DFT results

With PBE, we obtain for Pt(100)|NiO|NiO|MgO at +2% strain a work function of 3.27 eV, an E_ord of 139 meV, a stress–thickness product σ_f·t_f of -5.99 N/m and a work of separation of 1.40 J/m².

With PBE+U, we obtain for the strained NiO/MgO/MgO/Ag(100) system (ε = −2%) a work function of 3.65 eV, an E_ord of 74.0 meV and a work of separation of 0.339 J/m².